DFT results

## MnAu4Te4 in I-42m
SevenNet-0 (machine-learned potential) results
remark: doubtful: it relaxed to a cell whose proportions differ from the given one's by over 8%
conventional cell volume: 500.4 Å³
number of atoms in the cell: 18
volume per atom: 27.80 Å³